DFT results

TiAl3 (space group I4/mmm), dilute Nb solute / r2SCAN (remark: it replaces Ti) / ΔH_sol at saturation 0.03 eV / volume change of the host lattice 0.5 Å³ per solute atom